HfNbIr2Si2 in Pmn2_1 by r2SCAN meta-GGA -> cell volume 182.8 Å³, number of atoms in the cell 12